Ir(001) on ZnF2(110) by r2SCAN+rVV10 (remark: this method failed a lab check: a work of adhesion's change between two substrates) → work of separation W_sep 0.88 J m⁻², min(W_sep, 2γ_metal) 0.88 J m⁻², wetting angle θ 139 °
ZrH2(101) on CaMg2As2(0001) by r2SCAN+rVV10 (remark: this method failed a lab check: work of separation) → work of separation W_sep 0.91 J m⁻²
P63/mmc NiSb(10-10) on R-3c AlF3(01-12) by r2SCAN+rVV10 (remark: this method failed a lab check: work of separation) → work of separation W_sep 0.35 J m⁻²
GaSe(0001) (P63/mmc) on AgGaS2(110) by r2SCAN+rVV10 → work of separation W_sep 0.204 J m⁻², shortest nearest-neighbor distance across the interface 3.37 Å, interface dipole -0.0708 eV